Calculated properties

r2SCAN predicts that KCu2TaS4 in Ama2 has an absolute value of the nuclear quadrupole coupling constant of tantalum of 838 MHz and a frequency of the uppermost Ta NQR line of 179 MHz.
r2SCAN predicts that tetragonal GaGe4Sr2Zn3 in #115 has an absolute value of the nuclear quadrupole coupling constant of gallium of 18.1 MHz and a frequency of the uppermost Ga NQR line of 9.06 MHz.
r2SCAN gives hexagonal Ba3O9Ru2Zr in #194 an absolute value of the nuclear quadrupole coupling constant of ruthenium of 118 MHz and a frequency of the uppermost Ru NQR line of 35.4 MHz.
r2SCAN gives tetragonal Al2ScTi in #123 an absolute value of the nuclear quadrupole coupling constant of titanium of 14.8 MHz, a frequency of the uppermost Ti NQR line of 3.18 MHz, an electric field gradient Vzz at Al of -2.34 ×10²¹ V/m², an EFG asymmetry parameter η at the Al site of 0.00, an absolute value of the nuclear quadrupole coupling constant of aluminum of 8.31 MHz and a frequency of the uppermost Al NQR line of 2.49 MHz.
r2SCAN gives monoclinic InTiZr2 in #12 an absolute value of the nuclear quadrupole coupling constant of titanium of 10.1 MHz, a frequency of the uppermost Ti NQR line of 2.09 MHz, an electric field gradient Vzz at In of -1.45 ×10²¹ V/m², an EFG asymmetry parameter η at the In site of 0.21, an absolute value of the nuclear quadrupole coupling constant of indium of 27.0 MHz and a frequency of the uppermost In NQR line of 4.49 MHz.
r2SCAN gives tetragonal Ca2Rh4Sb3Zn in #115 an absolute value of the nuclear quadrupole coupling constant of zinc of 3.22 MHz and a frequency of the uppermost Zn NQR line of 0.966 MHz.
r2SCAN predicts that CaAgZn2Ga2 in P-3m1 has an absolute value of the nuclear quadrupole coupling constant of gallium of 20.6 MHz and a frequency of the uppermost Ga NQR line of 10.3 MHz.
r2SCAN predicts that hexagonal GaHgN2Ti4 in #187 has an absolute value of the nuclear quadrupole coupling constant of nitrogen of 0.024 MHz.